Simulation summary

MgCd3Hg2Se6 (P3m1, trigonal) by N12 => volume 28 Å^3/atom
Ba2YO3F (P4/nmm, tetragonal) by DFT (r2SCAN) => shear modulus of elasticity 36.6 GPa, modulus of elasticity in tension 95.9 GPa, Poisson's ratio ν 0.31, density 5.49 g/cc, bulk modulus −V(∂P/∂V) 83.3 GPa, universal anisotropy index A^U 0.22
Fe3Ni4Ga (Fmmm, orthorhombic) by hybrid DFT (HSE06) => average DOS within approximately ±0.4 eV of the Fermi level 0.364 states/eV per atom, spin polarisation near the Fermi level -35.53 %, maximum spin magnetic moment on a single atom 3.212 μB
tetragonal strontium nickel tungstate(001) slab, Sr2O2 termination above NiWO4, from the bulk band edges by hybrid DFT (HSE06) => surface ionization potential (IP) 5.0 eV
Mn2Co2NiIrAl2 (P-4m2) by DFT (r2SCAN) (remark: metallic, and in good metals electrons carry most of the heat) => B/G ratio 1.75, longitudinal sound velocity 6.11 km s⁻¹, transverse sound velocity 3.48 km s⁻¹, vm 3.87 km s⁻¹, ΘD 499 K, minimum lattice contribution to the thermal conductivity 1.4 W m⁻¹ K⁻¹
HfZr4Fe5 (P4/mmm, tetragonal) by DFT (r2SCAN) => DOS at EF with SOC 0.41 per eV per atom, E_coh (SOC) 5.19 eV/atom
CuAuTeSe3 (P21/m, monoclinic) by r²SCAN + SOC (remark: The undoped crystal's own electrons and holes change the coefficient by 10 μV/K or more up to 10¹⁹ per cm³ at 300 K, up to 10²⁰ at 600 K and up to 10²⁰ at 900 K, and the second set's often at heavier doping and lower temperature too. Those values, of which some even have their sign reversed, hang on the gap, and on giving electrons and holes the same relaxation time. r2SCAN usually makes a gap too narrow. HSE06 gives these bands a gap of 0.37 eV) => thermoelectric power of the undoped crystal along its lowest-resistivity direction at 600 K -154 uV/K, thermoelectric power of the undoped crystal along its lowest-resistivity direction at 900 K -138 uV/K, intrinsic Seebeck coefficient along the second most conductive axis at 600 K 32 uV/K, intrinsic Seebeck coefficient along the second most conductive axis at 900 K 30 uV/K
Rb2CdSiTe4 (I-42m) by r²SCAN+rVV10 => number of 4p electrons per rubidium atom in filled states 6.0, occupied Rb 4p band centre relative to the VBM -10.92 eV, number of 4d electrons per cadmium atom in filled states 10, occupied Cd 4d band centre relative to the VBM -7.99 eV, number of 3p electrons per silicon atom in filled states 2.5, number of 5s electrons per tellurium atom in filled states 1.8
alpha-silicon nitride, V_N, 2a site at (0, 0, 0.29) by hybrid DFT (HSE06) => (+/0) level relative to the valence band maximum 2.61 eV, (+/0) level's depth below the conduction band minimum 3.53 eV, (0/-) level relative to the valence band maximum 3.13 eV, (0/-) level's depth below the conduction band minimum 3.00 eV, (-/2-) level relative to the valence band maximum 5.06 eV, (-/2-) level's depth below the conduction band minimum 1.07 eV
magnesium metagermanate (P21/m, monoclinic), calculated at 600 K by r²SCAN+rVV10 => intragrain lattice thermal conductivity along a for a grain size of 100 nm 5.7 W m⁻¹ K⁻¹, phonon thermal conductivity in the b direction inside one 100 nm grain 14 W m⁻¹ K⁻¹, c-axis κph within one 100 nm crystallite 2.4 W m⁻¹ K⁻¹
Ag2CdGeSeTe3 (Cm, monoclinic), uniaxially strained by +1% along [100] by MACE-MPA-0 (machine-learned potential) => energy relative to the unstrained structure 0.304 meV per atom, axial stress under uniaxial loading (tensile positive) 0.305 GPa
Zn2Ga2O5 (R3m) by DFT-PBEsol => wavenumber of the lowest-lying optical phonon at the Brillouin zone centre (negative if imaginary) 63.66 cm-1
Ag3In2GaO6 (C2/m) by DFT (LDA) => ΔH_mix relative to AgInO2 (R-3m) and AgGaO2 (R-3m) 11.24 meV per atom
NaMnP (P4/nmm, tetragonal) by r²SCAN and HSE06 => ε_inf 7.29, ionic contribution to the dielectric constant 4.22, real part of the refractive index 2.70, birefringence 0.447, sub-gap reflectivity R 0.211, electronic polarizability volume 9.07 Å³ per formula unit
Mo2CoNi (Pmmm) by DFT (r2SCAN) => product of resistivity and electron mean free path along the least favourable axis 11.3 ×10⁻¹⁶ Ω m²
Cs2Li4SbAs (Pmm2) by r²SCAN+rVV10 shifted to the HSE06 gap => calculated absorption edge offset above Eg 0.69 eV, threshold energy for direct absorption of 10 per micrometer 2.40 eV, absorption coefficient at 589 nm from direct transitions 2.5 per μm, ideal solar cell efficiency for a 0.5 μm thick absorber with direct absorption only 16.9 %